Simulation summary

r2SCAN gives Sr7Pd2Ag2 in Imm2 a modulus of rigidity of 10.8 GPa, a Young's modulus E of 28.5 GPa, a ν of 0.31, a density ρ of 4.52 g/cm3, a bulk modulus B of 25.3 GPa and a universal anisotropy of 0.73.
r2SCAN+rVV10 gives Sr3ScBi3 in C2/m a C11 of 59.9 GPa, a C12 of 14.3 GPa, a C13 of 23.3 GPa, a C22 of 47.1 GPa, a C23 of 24.0 GPa and a C33 of 52.6 GPa.